DFT results

Compound  Symmetry  Case  Functional  Result
Er2MgSe4  Fd-3m  Cr on Mg's site, in the growth that favours it most  r2SCAN+rVV10 with HSE06 band edges  formation energy with the Fermi level at midgap 0.92 eV
Sr2Ga2Al  C2/m  -  r2SCAN meta-GGA  worst-axis ρ0λ 76.8 ×10⁻¹⁶ Ω m²
orthorhombic Ga2V5ZrN2  Amm2  -  DFT (PBEsol)  min. optical phonon freq. at Γ (imag. as negative) 98.74 cm^-1
trigonal Am2TlCl6  P-31m  -  r2SCAN+rVV10  Js 0.51 T; spin polarisation P(EF) 100 %
rhombohedral Cd3GeI8  R-3m  -  DFT-LDA  theoretical minimum direct energy gap 1.907 eV
monoclinic Zn2GeSiN4  P21  -  r2SCAN meta-GGA  position of the strongest infrared absorption band 650 cm^-1; IIR of the strongest band 884 km/mol; total infrared intensity 7626 km/mol; maximum polar-mode LO frequency ωLO 951 cm^-1
orthorhombic Pd6Li5Ge  Cmmm  -  r2SCAN meta-GGA  electronic DOS at the Fermi energy 0.21 per eV per atom
orthorhombic BaS3  P21212  at 300 K  r2SCAN+rVV10  a-axis lattice thermal conductivity 0.99 W/mK; b-direction phonon thermal conductivity kph 0.95 W/mK; lattice thermal conductivity along the c axis 0.98 W/mK
tetragonal ZrP2S6  P42/m  at 600 K  r2SCAN meta-GGA  cubic anharmonic force as a percentage of the harmonic force at classical thermal displacements 21; four-phonon percentage of the total scattering rate of heat-carrying phonons 15; tunnelling contribution as a percentage of thermal conductivity 20
orthorhombic TlCdZrMg  Pmmm  -  r2SCAN meta-GGA  number of electrons in occupied 4d states per Zr atom 3.5; EF-referenced center of mass of the occupied Zr 4d partial DOS -1.47 eV; number of electrons in occupied 4d states per Cd atom 9.9; EF-referenced center of mass of the occupied Cd 4d partial DOS -9.05 eV; number of electrons in occupied 6s states per Tl atom 1.5; EF-referenced center of mass of the occupied Tl 6s partial DOS -7.15 eV
YScV2O8  I-4m2  -  r2SCAN meta-GGA  peak center of the strongest Raman line 368 cm^-1; percent area of the most intense Raman band 24; absolute Raman scattering efficiency of the strongest line 350 ×10⁻⁹ per cm per sr; Raman efficiency (total) 1500 ×10⁻⁹ per cm per sr; average electronic dielectric constant 4.31
YCuGa4  Cmcm  -  r2SCAN meta-GGA  electronic DOS at the Fermi energy 0.31 per eV per atom
rhombohedral Ga3Rh2Li3  R3m  -  r2SCAN meta-GGA  volume-normalized absorption cross section of a small nanosphere in water (400–700 nm) 28 μm²/μm³; volume-normalized absorption cross section of a small nanosphere in water (700–1350 nm) 3.2 μm²/μm³
cubic MnZn3Te4  P-43m  -  r2SCAN+rVV10 shifted to the HSE06 gap  direct absorption coefficient at 589 nm 0.00 per μm; ideal solar conversion efficiency of a 0.5 micron thick PV cell without phonon-assisted absorption 13.2 %
monoclinic PbSr5Te6  C2/m  -  HSE06 hybrid DFT  theoretical minimum vertical gap between the valence and conduction bands 3.11 eV; theoretical energy gap including spin-orbit interaction 2.44 eV; theoretical spin-orbit-corrected direct band-gap energy 2.65 eV
Nb6PtIn  Pm-3  -  r2SCAN meta-GGA  bulk modulus K 187 GPa